Simulation summary

- Al₉Co₃Si (P6₃/mmc): DFT-r2SCAN bulk modulus 140 GPa
- Hg₀.₁₂₅Zn₀.₈₇₅S₀.₂₅Te₀.₇₅–Cd₀.₈₇₅Mg₀.₁₂₅S₀.₄₃₇₅Te₀.₅₆₂₅ heterointerface, (001) orientation, at the in-plane lattice constant of GaSb: HSE06 + SOC electron barrier from Hg₀.₁₂₅Zn₀.₈₇₅S₀.₂₅Te₀.₇₅ into Cd₀.₈₇₅Mg₀.₁₂₅S₀.₄₃₇₅Te₀.₅₆₂₅ -0.327 eV, hole barrier from Hg₀.₁₂₅Zn₀.₈₇₅S₀.₂₅Te₀.₇₅ into Cd₀.₈₇₅Mg₀.₁₂₅S₀.₄₃₇₅Te₀.₅₆₂₅ 0.305 eV, calculated bandgap of Hg₀.₁₂₅Zn₀.₈₇₅S₀.₂₅Te₀.₇₅ 1.416 eV, calculated bandgap of Cd₀.₈₇₅Mg₀.₁₂₅S₀.₄₃₇₅Te₀.₅₆₂₅ 1.394 eV
- TlBSe3 (Cc): DFT-r2SCAN highest polar longitudinal optical phonon frequency 660 cm-1
- Cu₂CoZr (I4/mmm): EAM (force field) (remark: doubtful: it relaxed to a cell whose proportions differ from the given one's by over 8%) bulk modulus 134 GPa
- SrB₂O₆H₄ (C2/c): DFT-r2SCAN conduction-band density-of-states effective mass 0.55 mₑ, Nc at room temperature 1e+19 cm⁻³, energy of the next conduction band above the lowest one 1.58 eV, hole effective mass 4.2 mₑ, hole density-of-states effective mass 7.8 mₑ, 300 K effective density of valence-band states NV 5.5e+20 cm⁻³
- AlGa₄Zn (C2/c): DFT-r2SCAN ε1 at 633 nm -49, ε2 at 633 nm 28
- Al₃InNAs₃ (P3m1): mBJ calculated band-gap energy 0.0 eV
- Pm-3m HoRh(110) on Cmc21 HfGeTe4(010): r2SCAN+rVV10 (remark: this method failed a lab check: work of separation) W_sep 1.35 J/m^2